{"compound": "InBN2", "space_group": "P-4m2", "method": "DFT-PBEsol", "wavenumber of the lowest-lying optical phonon at the Brillouin zone centre (negative if imaginary) [cm^-1]": 243.6}
{"compound": "ordered InP0.8As0.2", "space_group": "No. 82", "method": "DFT-PBEsol", "wavenumber of the lowest-lying optical phonon at the Brillouin zone centre (negative if imaginary) [cm^-1]": 66.81}
{"compound": "InGa3Se2S2", "space_group": "P3m1", "system": "at 1.5 GPa", "method": "PBE+D3(BJ)", "wavenumber of the lowest-lying optical phonon at the Brillouin zone centre (negative if imaginary) [cm^-1]": 25.47}
{"compound": "ordered Mg0.5Zn0.5O", "space_group": "No. 160", "method": "DFT (LDA)", "wavenumber of the lowest-lying optical phonon at the Brillouin zone centre (negative if imaginary) [cm^-1]": 112.4}
{"compound": "AgIrMoW", "space_group": "No. 25", "method": "PET-OMat-S (machine-learned potential)", "wavenumber of the lowest-lying optical phonon at the Brillouin zone centre (negative if imaginary) [cm^-1]": 86.21}
{"compound": "ordered Sc0.5In0.5N", "space_group": "No. 160", "method": "MACE-MPA-0+D3(BJ) (machine-learned potential)", "wavenumber of the lowest-lying optical phonon at the Brillouin zone centre (negative if imaginary) [cm^-1]": 97.66}
{"compound": "SnIn3", "space_group": "No. 8", "method": "DFT-PBEsol", "wavenumber of the lowest-lying optical phonon at the Brillouin zone centre (negative if imaginary) [cm^-1]": 34.80}
{"compound": "L12 Pd3La", "space_group": "No. 221", "method": "PET-OMAD-S (machine-learned potential)", "wavenumber of the lowest-lying optical phonon at the Brillouin zone centre (negative if imaginary) [cm^-1]": 100.1}
{"compound": "ordered Mg0.5Zn0.5Te", "space_group": "No. 115", "system": "-0.5% equibiaxial strain in (001)", "method": "DFT-PBEsol", "wavenumber of the lowest-lying optical phonon at the Brillouin zone centre (negative if imaginary) [cm^-1]": 51.39, "κ_l,avg (300 K) [W/(m·K)]": 9.927, "κ_ph(300 K) perpendicular to the c axis [W/(m·K)]": 10.49, "c-axis lattice thermal conductivity at room temperature [W/(m·K)]": 8.791, "directionally averaged lattice thermal conductivity at room temperature without isotope scattering [W/(m·K)]": 10.27}
{"compound": "ordered W0.5Mo0.5N", "space_group": "No. 25", "method": "PET-OMat-S (machine-learned potential)", "wavenumber of the lowest-lying optical phonon at the Brillouin zone centre (negative if imaginary) [cm^-1]": 123.1}
{"compound": "InBP2", "space_group": "No. 160", "method": "DFT-PBE", "wavenumber of the lowest-lying optical phonon at the Brillouin zone centre (negative if imaginary) [cm^-1]": 90.37}
{"compound": "ordered Ga0.5Al0.5N", "space_group": "No. 129", "method": "DFT-PBEsol", "wavenumber of the lowest-lying optical phonon at the Brillouin zone centre (negative if imaginary) [cm^-1]": 157.2, "κ_l,avg (300 K) [W/(m·K)]": 17.46, "κ_ph(300 K) perpendicular to the c axis [W/(m·K)]": 19.28, "c-axis lattice thermal conductivity at room temperature [W/(m·K)]": 13.82, "directionally averaged lattice thermal conductivity at room temperature without isotope scattering [W/(m·K)]": 17.54}
{"compound": "Al2PdLi", "space_group": "No. 225", "method": "PET-OMAD-S (machine-learned potential)", "wavenumber of the lowest-lying optical phonon at the Brillouin zone centre (negative if imaginary) [cm^-1]": 192.2}
{"compound": "alpha-Mg3Sb2", "system": "P = 3 GPa", "method": "DFT (LDA)", "wavenumber of the lowest-lying optical phonon at the Brillouin zone centre (negative if imaginary) [cm^-1]": 80.90}
{"compound": "Al2InP2As", "space_group": "No. 119", "method": "PBE+D3", "wavenumber of the lowest-lying optical phonon at the Brillouin zone centre (negative if imaginary) [cm^-1]": 76.78}
{"compound": "zinc blende AlP", "space_group": "No. 216", "system": "shear strain of +1.5% between the [001] and [110] directions", "method": "DFT-PBEsol", "wavenumber of the lowest-lying optical phonon at the Brillouin zone centre (negative if imaginary) [cm^-1]": 433.3, "κ_l,avg (300 K) [W/(m·K)]": 85.73, "directionally averaged lattice thermal conductivity at room temperature without isotope scattering [W/(m·K)]": 85.73, "experiment": "unstrained AlP (F-43m): thermal conductivity = 0.9 W/(cm K) (300 K)"}